compound & symmetry & method & total magnetic moment [μB per formula unit] \\
\hline
CsF$_{14}$H$_4$NSi & P1, no. 1 & r²SCAN & 0.00 \\
B$_2$NTi$_2$ & R$\bar{3}$m, no. 166 & r2SCAN+rVV10 & 0.00 \\
AgCu2VSe4 & P-42m & r2SCAN+rVV10 & 0.00 \\
O$_5$SiZn$_2$ & Imm2, no. 44 & r²SCAN & 0.00 \\